Simulation summary

Within HSE06, Ag8TiSe6 in Pmn21 is found to have a calculated band gap of 1.31 eV.